Simulation summary

Q: What does DFT-HSE06 give for Ba<sub>5</sub>Bi<sub>2</sub> [C2/c]?
A: The calculated band gap is 0.15 eV.